DFT results

r²SCAN predicts that Ga3Ru4Ta (space group I4/mmm, no. 139) has a ⟨q_Bader⟩(Ta) of 1.46 e, a ⟨q_Bader⟩(Ru) of -0.72 e and a ⟨q_Bader⟩(Ga) of 0.47 e.
r2SCAN+rVV10 predicts that AlGeS (space group R-3m, no. 166) has a ⟨q_Bader⟩(Al) of 2.15 e, a ⟨q_Bader⟩(Ge) of -0.58 e and a ⟨q_Bader⟩(S) of -1.57 e.
r2SCAN+rVV10 predicts that MnGdCsS3 (space group Cmcm, no. 63) has a ⟨q_Bader⟩(Cs) of 0.82 e, a ⟨q_Bader⟩(Gd) of 1.91 e, a ⟨q_Bader⟩(Mn) of 1.13 e and a ⟨q_Bader⟩(S) of -1.29 e.
r²SCAN gives caesium metaborate (space group R-3c, no. 167) a ⟨q_Bader⟩(Cs) of 0.88 e, a ⟨q_Bader⟩(B) of 2.40 e and a ⟨q_Bader⟩(O) of -1.64 e.
r²SCAN predicts that Zr3NbPd12 (space group P4/mmm) has a ⟨q_Bader⟩(Zr) of 1.81 e, a ⟨q_Bader⟩(Nb) of 1.38 e and a ⟨q_Bader⟩(Pd) of -0.57 e.
r²SCAN gives Mg3O7C2 (space group I-42m, no. 121) a ⟨q_Bader⟩(Mg) of 1.76 e, a ⟨q_Bader⟩(C) of 2.40 e and a ⟨q_Bader⟩(O) of -1.44 e.
r2SCAN+rVV10 gives C14H8Cl2O2 (space group P2/c) a ⟨q_Bader⟩(C) of 0.15 e, a ⟨q_Bader⟩(H) of 0.10 e, a ⟨q_Bader⟩(O) of -1.16 e and a ⟨q_Bader⟩(Cl) of -0.25 e.
r²SCAN gives UAlNa2S5 (space group Cmc21, no. 36) a ⟨q_Bader⟩(Na) of 0.88 e, a ⟨q_Bader⟩(Al) of 2.32 e, a ⟨q_Bader⟩(U) of 2.17 e and a ⟨q_Bader⟩(S) of -1.25 e.